DFT results

[r²SCAN] MnFeB [Cmcm, no. 63]: colour CIELAB (L*) = 80, colour CIELAB (a*) = 0.00, colour CIELAB (b*) = 5, colour CIELAB (C*) = 5
[GGA-PBEsol] V₃CoN₂ [P6₃/mmc, no. 194], lattice fixed to that of V₃ZnN₂: theoretical band gap = 0.0 eV
[MACE-MPA-0 (machine-learned potential)] SrYMg₄Pt₂ [Amm2, no. 38]: bulk modulus = 54 GPa
[HSE06+D3(BJ)] C₄HN₅ [P2₁/c, no. 14], ε_biax = +2.4% in the (010) plane, all other strains zero: theoretical band gap = 5.3 eV